DFT results

At the r2SCAN level, Cu2ZnMnS4 (I-42m) shows a volume dependence of the magnetic moment, ∂ln m/∂ln V of 0.98 and a bulk modulus (K) of 76.1 GPa.